Computed values

| Formula | Space group | Functional | Result |
|---|---|---|---|
| BaSrTi2O6 | Cm | r2SCAN | unit cell volume (20 atoms) 249.2 Å³ |
| Cs2HAsO4·2H2O | P2_1/c | r2SCAN | unit cell volume (56 atoms) 805.8 Å³ |
| Ta3Mo4 | I4/mmm | PBEsol | unit-cell volume (14 atoms) 226.7 Å³; volume per atom 16.19 Å³ |
| AgBi2La | P4/nmm | PET-OMat-S (machine-learned potential) | unit cell volume 230.0 Å³; number of formula units Z 2 |